tetragonal AuCu₁₅Rh₄ (P4/mmm); r2SCAN; real part of the relative permittivity at 633 nm: -9.4; dielectric loss factor ε″ at 633 nm wavelength: 20
tetragonal Ga₄Zn₃Ba (P4/mmm); r2SCAN; real part of the relative permittivity at 633 nm: -6.0; dielectric loss factor ε″ at 633 nm wavelength: 17
orthorhombic Ta₅Zr (Cmmm); r2SCAN; real part of the relative permittivity at 633 nm: -6.7; dielectric loss factor ε″ at 633 nm wavelength: 6.8
rhombohedral Bi₂BaAs₂ (R-3m); r2SCAN+rVV10; real part of the relative permittivity at 633 nm: 8.9; dielectric loss factor ε″ at 633 nm wavelength: 13
tetragonal La₂Ge₂Bi (P4/mbm); r2SCAN+rVV10; real part of the relative permittivity at 633 nm: 1.8; dielectric loss factor ε″ at 633 nm wavelength: 25
orthorhombic Ta₂S (Pbcm); r2SCAN; real part of the relative permittivity at 633 nm: 7.2; dielectric loss factor ε″ at 633 nm wavelength: 25
tetragonal Ag₃La₂Sr (P4/mmm); r2SCAN; real part of the relative permittivity at 633 nm: -3.7; dielectric loss factor ε″ at 633 nm wavelength: 11
Sr5Pt2Ga5 (C2/m); r2SCAN; real part of the relative permittivity at 633 nm: -6.7; dielectric loss factor ε″ at 633 nm wavelength: 9.5